Computed values

According to HSE06 hybrid DFT, YLuW2N6 [C2/c] has an average distance from Y to its 6 nearest neighbors of 2.372 Å and an average distance from Lu to its 6 nearest neighbors of 2.374 Å.